Computed values

| crystal | symmetry | expt. | method | remark | result |
|---|---|---|---|---|---|
| LaSCl | P21/c | - | HSE06 | - | computed smallest valence-to-conduction band separation at the same k-point 4.02 eV; computed E_g (with SOC) 3.93 eV |
| monoclinic K2CeS3 | #12 | - | r2SCAN+rVV10 | - | computed smallest valence-to-conduction band separation at the same k-point 1.52 eV |
| monoclinic SrLaZnRuO6 | #4 | - | HSE06 | - | computed smallest valence-to-conduction band separation at the same k-point 2.74 eV |
| monoclinic MnTe | #11 | MnTe (B8, P63/mmc): optical gap = 1.3 eV; MnTe (NiAs type, P63/mmc): smallest direct gap = 1.3 eV (approximate) | HSE06 | - | computed smallest valence-to-conduction band separation at the same k-point 1.47 eV; computed E_g (with SOC) 1.29 eV |
| orthorhombic Tl2CdBr3Cl | #71 | - | r2SCAN+rVV10 | - | computed smallest valence-to-conduction band separation at the same k-point 2.96 eV; computed E_g (with SOC) 2.56 eV |
| hexagonal WTeSe | #187 | - | HSE06 | - | computed smallest valence-to-conduction band separation at the same k-point 0.89 eV; computed E_g (with SOC) 0.57 eV; computed minimum direct band gap with spin-orbit coupling 0.57 eV |
| monoclinic CaB12H12 | #15 | - | HSE06 | - | computed smallest valence-to-conduction band separation at the same k-point 6.39 eV; computed E_g (with SOC) 6.38 eV |
| AgAlSeS | Cc | - | GW (G0W0 from r2SCAN) | - | computed smallest valence-to-conduction band separation at the same k-point 2.97 eV; quasiparticle renormalization factor Z at the VBM 0.78; Z factor at the conduction band edge 0.81; computed E_g (with SOC) 2.96 eV; computed minimum direct band gap with spin-orbit coupling 2.96 eV |
| monoclinic RbLiHgF4 | #11 | - | HSE06 | - | computed smallest valence-to-conduction band separation at the same k-point 4.51 eV; computed E_g (with SOC) 4.37 eV; computed minimum direct band gap with spin-orbit coupling 4.37 eV |
| PrNdS2F2 | P4mm | - | HSE06 | 4f levels left out | computed smallest valence-to-conduction band separation at the same k-point 2.16 eV |
| triclinic Na3Pu4O12 | #2 | - | HSE06 | - | computed smallest valence-to-conduction band separation at the same k-point 2.23 eV |
| monoclinic RbGa3Cl8 | #12 | - | HSE06 | - | computed smallest valence-to-conduction band separation at the same k-point 5.19 eV; computed E_g (with SOC) 5.06 eV |
| orthorhombic Cs2CdCrS4 | #70 | - | HSE06 | - | computed smallest valence-to-conduction band separation at the same k-point 2.38 eV |
| Pr2Pd2O7 | Fd-3m | - | HSE06 | 4f levels left out | computed smallest valence-to-conduction band separation at the same k-point 2.62 eV |
| triclinic V2O3F3 | #1 | - | HSE06 | - | computed smallest valence-to-conduction band separation at the same k-point 2.82 eV |
| La3N2F3 | C2/m | - | r2SCANh | - | computed smallest valence-to-conduction band separation at the same k-point 2.05 eV; computed E_g (with SOC) 1.98 eV; crystal density 5.54 g/cc; signed distance to the hull of all other phases (positive above) 117 meV/atom |
| tetragonal CsRb2CoCl5 | #140 | - | HSE06 | - | computed smallest valence-to-conduction band separation at the same k-point 4.67 eV |
| triclinic Sr5EuYAl(BO3)6 | #1 | - | HSE06 | - | computed smallest valence-to-conduction band separation at the same k-point 3.24 eV |
| K2NaVF6 | R-3m | - | HSE06 | - | computed smallest valence-to-conduction band separation at the same k-point 3.69 eV |
| monoclinic Se2O5 | #14 | - | GW (G0W0 from r2SCAN) | - | computed smallest valence-to-conduction band separation at the same k-point 5.75 eV; quasiparticle renormalization factor Z at the VBM 0.76; Z factor at the conduction band edge 0.80; computed E_g (with SOC) 5.74 eV; computed minimum direct band gap with spin-orbit coupling 5.74 eV |
| rhombohedral ZnGa4As4S | #160 | - | HSE06 | - | computed smallest valence-to-conduction band separation at the same k-point 1.35 eV; crystal density 5.00 g/cc; signed distance to the hull of all other phases (positive above) 21 meV/atom |
| monoclinic BaGa2GeO6 | #15 | - | HSE06 | - | computed smallest valence-to-conduction band separation at the same k-point 4.37 eV; computed E_g (with SOC) 4.32 eV |
| monoclinic BaY4Si5O17 | #11 | - | HSE06 | - | computed smallest valence-to-conduction band separation at the same k-point 6.68 eV; crystal density 4.16 g/cc; signed distance to the hull of all other phases (positive above) 0 meV/atom |
| trigonal KYVBr6 | #163 | - | HSE06 | - | computed smallest valence-to-conduction band separation at the same k-point 4.10 eV |